Within r²SCAN+U, a neutral Sr vacancy (VSr) in gillespite-type SrCrSi4O10 (at the Sr-rich extreme) is found to have a formation energy E_f of 7.99 eV.
Within r²SCAN + SOC, holes in Pb2AuI7 (space group P-1) (remark: The undoped crystal's own electrons and holes change the coefficient by 10 μV/K or more up to 10¹⁸ per cm³ at 600 K and up to 10¹⁹ at 900 K, and the second set's often at heavier doping and lower temperature too. Those values, of which some even have their sign reversed, hang on the gap, and on giving electrons and holes the same relaxation time. r2SCAN usually makes a gap too narrow. HSE06 gives these bands a gap of 1.29 eV) is found to have a S (900 K, doping 1e+18 cm⁻³) of -232 μV K⁻¹, a S (900 K, doping 1e+19 cm⁻³) of 333 μV K⁻¹, a S (900 K, doping 1e+20 cm⁻³) of 374 μV K⁻¹ and a S (900 K, doping 1e+21 cm⁻³) of 185 μV K⁻¹.
Rh2PtIn (space group I4/mmm, no. 139) was studied in r²SCAN, where its EFG V_zz (Rh) equals 1.16 ×10²¹ V/m², its η_Q(Rh) equals 0.00, its EFG V_zz (In) equals -2.52 ×10²¹ V/m², its η_Q(In) equals 0.00, its In NQCC (absolute value) equals 47.0 MHz and its maximum indium nuclear quadrupole resonance (NQR) frequency equals 7.83 MHz.
Within LDA, Y2Cl2I3Br (space group P1, no. 1) is found to have an atomic volume of 35.9 Å^3/atom.
Within r²SCAN+U, La2NiO4 (space group I4/mmm, no. 139) is found to have a computed minimum direct energy gap of 2.27 eV.
NaLi2AsO4 (space group Pmn2_1, no. 31) was studied in r²SCAN, where its peak electromechanical coupling k² of the shear thickness mode equals 12.1 %, its highest transverse thin-film piezoelectric coefficient e_31,f equals 0.76 C m⁻² and its max. energy harvesting FoM equals 9.9 GPa.
Within GGA-PBEsol, CsRb3Se2 (space group P-4m2, no. 115) is found to have a softest optical mode frequency at q = 0 (negative if unstable) of 43.61 cm⁻¹, a direction-averaged optical dielectric constant of 3.481 and a long-wavelength refractive index n_∞ averaged over polarisation directions of 1.866.
Within r²SCAN shifted to the HSE06 gap, Na2BaSr2Sn2 (space group R-3m, no. 166) is found to have an index of refraction at 589 nm for light polarized perpendicular to the c-axis of 3.05 and a refractive index along the c axis at 589 nm of 4.12.
Within r²SCAN+rVV10, Ge8Se7S (space group P-1, no. 2) is found to have an average Ge vibrational frequency ω_av of 133 cm⁻¹, an average Se vibrational frequency ω_av of 137 cm⁻¹ and an average S vibrational frequency ω_av of 223 cm⁻¹.
Within r²SCAN, Hf2Fe3Ir (space group P6_3/mmc, no. 194) is found to have a computed energy gap of 0.00 eV.
Within r²SCAN+U, the SrCoF5(100) surface (space group C2/c, no. 15) (F-terminated, with F and SrCoF beneath) is found to have an occupied surface-state level above the bulk VBM of 0.47 eV and a half the trace of the surface stress tensor (tensile positive) of 0.4 N/m.
CaCdO2 (space group P3_121, no. 152) was studied in GGA-PBEsol (remark: without LO-TO splitting), where its highest optical phonon frequency at Γ equals 508 cm⁻¹.
Within HSE06, RbHg2F8 (space group C2/m, no. 12) is found to have a computed energy gap of 0.00 eV.
Fm-3m TaC(100) on R-3m HgIn(11-20) was studied in r²SCAN+rVV10, where its work of separation (WoS) equals 1.16 J m⁻², its smallest cross-interface atomic separation equals 2.43 angstrom and its CPD equals -0.275 eV.
Bi2O3 (space group P-42_1c, no. 114) (+1% uniaxial deformation along [110]) was studied in HSE06, where its average transverse strain equals -0.138 %.
Within r²SCAN+rVV10, a neutral Ag vacancy (VAg) in AgZn2AlTe4 (space group I-42m, no. 121) (at the Ag-rich extreme) is found to have a formation energy E_f of 0.70 eV.